Calculated properties

Q: What does r2SCAN+rVV10 give for C12H32Er2O22 (P-1) (remark: 4f levels left out)?
A: The computed band-gap energy is 5.7 eV.